P-type carriers in Bi4O11Ta2 in No. 2 was studied in r2SCAN + SOC (remark: The holes are so heavy that they may hop rather than move in bands, which the calculation assumes), where its S at carrier concentration 1e+18 cm⁻³ and T = 300 K equals 707 μV K⁻¹, its S at carrier concentration 1e+19 cm⁻³ and T = 300 K equals 508 μV K⁻¹, its S at carrier concentration 1e+20 cm⁻³ and T = 300 K equals 310 μV K⁻¹ and its S at carrier concentration 1e+21 cm⁻³ and T = 300 K equals 114 μV K⁻¹.

Within HSE06 + SOC, p-type carriers in BiGaMg2O6 in No. 146 is found to have a S at carrier concentration 1e+18 cm⁻³ and T = 300 K of 742 μV K⁻¹, a S at carrier concentration 1e+19 cm⁻³ and T = 300 K of 544 μV K⁻¹, a S at carrier concentration 1e+20 cm⁻³ and T = 300 K of 348 μV K⁻¹ and a S at carrier concentration 1e+21 cm⁻³ and T = 300 K of 168 μV K⁻¹.

N-type carriers in Sb4Se3 in No. 166 was studied in r2SCAN + SOC (remark: The undoped crystal's own electrons and holes change the coefficient by 10 μV/K or more up to 10¹⁹ per cm³ at 300 K, up to 10²⁰ at 600 K and up to 10²⁰ at 900 K, and the second set's often at heavier doping and lower temperature too. Those values, of which some even have their sign reversed, hang on the gap, and on giving electrons and holes the same relaxation time. r2SCAN usually makes a gap too narrow. HSE06 gives these bands a gap of 0.04 eV), where its S at carrier concentration 1e+18 cm⁻³ and T = 300 K equals 23 μV K⁻¹, its S at carrier concentration 1e+19 cm⁻³ and T = 300 K equals -158 μV K⁻¹, its S at carrier concentration 1e+20 cm⁻³ and T = 300 K equals -122 μV K⁻¹ and its S at carrier concentration 1e+21 cm⁻³ and T = 300 K equals -31 μV K⁻¹.

Within HSE, n-type carriers in CuSnTm in No. 194 is found to have a S at carrier concentration 1e+18 cm⁻³ and T = 300 K of -2 μV K⁻¹, a S at carrier concentration 1e+19 cm⁻³ and T = 300 K of -2 μV K⁻¹, a S at carrier concentration 1e+20 cm⁻³ and T = 300 K of -2 μV K⁻¹ and a S at carrier concentration 1e+21 cm⁻³ and T = 300 K of -2 μV K⁻¹.

N-type carriers in BaF10Se2 in No. 15 was studied in r2SCAN + SOC, where its S at carrier concentration 1e+18 cm⁻³ and T = 300 K equals -681 μV K⁻¹, its S at carrier concentration 1e+19 cm⁻³ and T = 300 K equals -483 μV K⁻¹, its S at carrier concentration 1e+20 cm⁻³ and T = 300 K equals -288 μV K⁻¹ and its S at carrier concentration 1e+21 cm⁻³ and T = 300 K equals -110 μV K⁻¹.

P-type carriers in Rb4H4Te2O10·10H2O in No. 2 was studied in r2SCAN + SOC (remark: The holes are so heavy that they may hop rather than move in bands, which the calculation assumes), where its S at carrier concentration 1e+18 cm⁻³ and T = 300 K equals 748 μV K⁻¹, its S at carrier concentration 1e+19 cm⁻³ and T = 300 K equals 549 μV K⁻¹, its S at carrier concentration 1e+20 cm⁻³ and T = 300 K equals 351 μV K⁻¹ and its S at carrier concentration 1e+21 cm⁻³ and T = 300 K equals 152 μV K⁻¹.

N-type carriers in BaFS in No. 12 was studied in HSE06 + SOC, where its S at carrier concentration 1e+18 cm⁻³ and T = 300 K equals -648 μV K⁻¹, its S at carrier concentration 1e+19 cm⁻³ and T = 300 K equals -451 μV K⁻¹, its S at carrier concentration 1e+20 cm⁻³ and T = 300 K equals -259 μV K⁻¹ and its S at carrier concentration 1e+21 cm⁻³ and T = 300 K equals -104 μV K⁻¹.

Within HSE06 + SOC, p-type carriers in AgAlSnTe4 in No. 82 is found to have a S at carrier concentration 1e+18 cm⁻³ and T = 300 K of 332 μV K⁻¹, a S at carrier concentration 1e+19 cm⁻³ and T = 300 K of 162 μV K⁻¹, a S at carrier concentration 1e+20 cm⁻³ and T = 300 K of 83 μV K⁻¹ and a S at carrier concentration 1e+21 cm⁻³ and T = 300 K of 46 μV K⁻¹.

Within r2SCAN + SOC, electrons in Ba3Hf2TiO9 in P-3m1 is found to have a S at carrier concentration 1e+18 cm⁻³ and T = 300 K of -609 μV K⁻¹, a S at carrier concentration 1e+19 cm⁻³ and T = 300 K of -412 μV K⁻¹, a S at carrier concentration 1e+20 cm⁻³ and T = 300 K of -229 μV K⁻¹ and a S at carrier concentration 1e+21 cm⁻³ and T = 300 K of -96 μV K⁻¹.

P-type carriers in Ir2Se4Zn in No. 227 was studied in r2SCAN + SOC (remark: The undoped crystal's own electrons and holes change the coefficient by 10 μV/K or more up to 10¹⁸ per cm³ at 600 K and up to 10¹⁹ at 900 K, and the second set's often at heavier doping and lower temperature too. Those values, of which some even have their sign reversed, hang on the gap, and on giving electrons and holes the same relaxation time. r2SCAN usually makes a gap too narrow. HSE06 gives these bands a gap of 1.59 eV), where its S at carrier concentration 1e+18 cm⁻³ and T = 300 K equals 724 μV K⁻¹, its S at carrier concentration 1e+19 cm⁻³ and T = 300 K equals 526 μV K⁻¹, its S at carrier concentration 1e+20 cm⁻³ and T = 300 K equals 331 μV K⁻¹ and its S at carrier concentration 1e+21 cm⁻³ and T = 300 K equals 148 μV K⁻¹.

Within r2SCAN + SOC, n-type carriers in Ca4Fe3H22Mg4 in No. 215 is found to have a S at carrier concentration 1e+18 cm⁻³ and T = 300 K of -485 μV K⁻¹, a S at carrier concentration 1e+19 cm⁻³ and T = 300 K of -290 μV K⁻¹, a S at carrier concentration 1e+20 cm⁻³ and T = 300 K of -119 μV K⁻¹ and a S at carrier concentration 1e+21 cm⁻³ and T = 300 K of -57 μV K⁻¹.

N-type carriers in B2Ga2O7Sr in No. 155 was studied in r2SCAN + SOC, where its S at carrier concentration 1e+18 cm⁻³ and T = 300 K equals -417 μV K⁻¹, its S at carrier concentration 1e+19 cm⁻³ and T = 300 K equals -225 μV K⁻¹ and its S at carrier concentration 1e+20 cm⁻³ and T = 300 K equals -75 μV K⁻¹.

Within r2SCAN + SOC, p-type carriers in BiCs2F6Rb in No. 225 is found to have a S at carrier concentration 1e+18 cm⁻³ and T = 300 K of 687 μV K⁻¹, a S at carrier concentration 1e+19 cm⁻³ and T = 300 K of 489 μV K⁻¹, a S at carrier concentration 1e+20 cm⁻³ and T = 300 K of 294 μV K⁻¹ and a S at carrier concentration 1e+21 cm⁻³ and T = 300 K of 117 μV K⁻¹.

Holes in ZnTe in P6422 was studied in r2SCAN + SOC (remark: The undoped crystal's own electrons and holes change the coefficient by 10 μV/K or more up to 10¹⁸ per cm³ at 900 K, and the second set's often at heavier doping and lower temperature too. Those values hang on the gap, and on giving electrons and holes the same relaxation time. r2SCAN usually makes a gap too narrow. HSE06 gives these bands a gap of 1.28 eV), where its S at carrier concentration 1e+18 cm⁻³ and T = 300 K equals 444 μV K⁻¹, its S at carrier concentration 1e+19 cm⁻³ and T = 300 K equals 247 μV K⁻¹ and its S at carrier concentration 1e+20 cm⁻³ and T = 300 K equals 81 μV K⁻¹.

Within HSE06 + SOC, electrons in Ca2MgWN4 in Pmn21 is found to have a S at carrier concentration 1e+18 cm⁻³ and T = 300 K of -599 μV K⁻¹, a S at carrier concentration 1e+19 cm⁻³ and T = 300 K of -402 μV K⁻¹, a S at carrier concentration 1e+20 cm⁻³ and T = 300 K of -214 μV K⁻¹ and a S at carrier concentration 1e+21 cm⁻³ and T = 300 K of -60 μV K⁻¹.

Within r2SCAN + SOC, holes in GeO in Pbcm is found to have a S at carrier concentration 1e+18 cm⁻³ and T = 300 K of 622 μV K⁻¹, a S at carrier concentration 1e+19 cm⁻³ and T = 300 K of 424 μV K⁻¹, a S at carrier concentration 1e+20 cm⁻³ and T = 300 K of 229 μV K⁻¹ and a S at carrier concentration 1e+21 cm⁻³ and T = 300 K of 66 μV K⁻¹.